DFT results

MgNbSe3 (space group P-1) by r²SCAN+rVV10 → unit cell volume (Z = 4) 449.0 Å³, volume per atom 22.45 Å³